{"compound": "OsRuFe2P8", "space_group": "C2/m", "system": "+2% uniaxial strain along [001], other dimensions held", "method": "DFT-PBEsol", "calculated band-gap energy [eV]": 0.4}
{"compound": "Na2AgBi", "space_group": "Cmcm", "method": "GW (G0W0 from r2SCAN)", "calculated band-gap energy [eV]": 0.7}